Computed values

r2SCAN meta-GGA gives tetragonal VIr2Si [P4/mmm] a Drude plasma frequency of 4.66 eV, a √⟨v_F²⟩ of 5.54 ×10⁵ m/s, a resistivity–mean free path product (ρλ) of 15.8 ×10⁻¹⁶ Ω m², a minimum plasma energy ħω_p of 4.60 eV, a largest principal plasma frequency of 4.70 eV and an electrical resistivity times electron mean free path (ρ·λ) for transport along the best axis of 15.2 ×10⁻¹⁶ Ω m².